Simulation summary

Task: estimate the RPA@PBEsol result for the Ti-Ru compound Ti3Ru [Fm-3m] (remark: doubtful: it includes the strain energy of another functional's geometry).
Answer: energy relative to the Immm phase 118.4 meV atom⁻¹